1. AgAu6Zn2Al (#99): r2SCAN+rVV10 unit cell volume (Z = 1) 161.6 Å³
2. Ag3AlS4 (#38): r²SCAN unit cell volume 351.0 Å³, number of formula units Z 2